[LDA] monoclinic ordered Sr0.5Ca0.5O2 [P2/c] (remark: doubtful: it includes the strain energy of another functional's geometry): excess enthalpy over a mechanical mixture of C2/c SrO2 and C2/c CaO2 = 12.89 meV/atom